First-principles data

crystal	symmetry	case	method	remark	E_surf [J m-2]
GeO₂(010) surface	Pna2₁, no. 33	film 10.8 angstroms in thickness	HSE06 hybrid DFT	-	1.6
Ac₃GeN(110) surface	Pm-3m, no. 221	-	r2SCAN meta-GGA	-	0.8
YSi₂(131) surface	Cmmm, no. 65	-	r2SCAN meta-GGA	-	0.8
Ga₄Mg₇Ba₂K₂F₂₄(111) surface	Fd-3m, no. 227	-	r2SCAN meta-GGA	may be polar	0.6
Sn₅Ba(0001) surface	P6/mmm, no. 191	terminated by half a plane of Ba over 2 Sn	r2SCAN meta-GGA	-	0.5
LiHoSe2	R-3m	(11-20) surface, 4.0 Å film	PET-OMat-S+D3(BJ) (machine-learned potential)	-	0.8
NaLa2IrO6	P21/c	(010) surface, ending in O over O and La	r2SCAN meta-GGA	-	1.2
Ga₂CoFe₄(0001) surface	R-3m, no. 166	film 5.8 angstroms in thickness	r2SCAN meta-GGA	-	2.0
GaN₅O₁₄(310) surface	I-4, no. 82	-	r2SCAN+rVV10	perhaps lowered by a distortion	0.3
η2-AlCu(10-1) surface	C2/m, no. 12	-	r2SCAN meta-GGA	-	1.4
IrMnBaO₆(0001) surface	P312, no. 149	terminated by half a plane of Ba over 3 O	r2SCAN+U	-	0.9
IrScY(001) surface	Pnma, no. 62	film 8.6 angstroms in thickness	r2SCAN meta-GGA	-	1.2
La₂PbSb₂Te₃(001) surface	P4/nmm, no. 129	-	r2SCAN+rVV10	-	0.3
Zr₃N₄(100) surface	Cmmm, no. 65	-	r2SCAN meta-GGA	-	1.1
In6AsP5	P31m	(10-10) surface	r2SCAN+rVV10	-	0.8
Rb₃AsTeS₃(101) surface	Pnma, no. 62	-	r2SCAN meta-GGA	-	0.2
CdNa₄As₂(11-20) surface	R-3m, no. 166	film 7.7 angstroms in thickness	PET-MAD-S 1.6 (machine-learned potential)	-	0.4
Heusler AlHfCo₂(100) surface	-	terminated by half a plane of Co over HfAl	r2SCAN meta-GGA	-	2.8
Cu₄Ba₃Sb₄(211) surface	Immm, no. 71	-	r2SCAN meta-GGA	-	0.5
BiSbSe₃(301) surface	P2₁/m, no. 11	-	r2SCAN+rVV10	-	0.3
MgHg4S5	I-4m2	(001) surface	r2SCAN meta-GGA	may be polar	1.4
In4Sb3Se	I-42m	(101) surface, ending in half a plane of Se over In	r2SCAN+rVV10	-	0.4
VCoS₃(100) surface	P2₁/m, no. 11	film 5.8 angstroms in thickness	r2SCAN meta-GGA	-	0.9
PtMnSb(110) surface	F-43m, no. 216	-	r2SCAN meta-GGA	-	1.1
hexagonal SnNi₃(0001) surface	-	spin-restricted	r2SCAN meta-GGA	-	1.6
ZnPt₅As(100) surface	P4/mmm, no. 123	terminated by half a plane of Pt₂Zn over Pt₃As	r2SCAN meta-GGA	-	1.7
ZnIrCrTi(110) surface	F-43m, no. 216	film 8.5 angstroms in thickness	DFT-LDA	doubtful: it includes the strain energy of another functional's geometry	2.5
Bi₂Pd₂Sr(100) surface	P2₁/m, no. 11	-	r2SCAN meta-GGA	-	0.6
NaErO2	R-3m	(0001) surface	r2SCAN meta-GGA	-	1.0
Ba2LaRh	P4/nmm	(101) surface, 12.0 Å film	r2SCAN+SOC	doubtful: it includes the strain energy of another functional's geometry	0.6
Sn₂CuAuPd(11-20) surface	P3m1, no. 156	film 8.8 angstroms in thickness	r2SCAN+SOC	doubtful: it includes the strain energy of another functional's geometry	0.7
AlCsTe₂(110) surface	I-42d, no. 122	-	r2SCAN+rVV10	-	0.3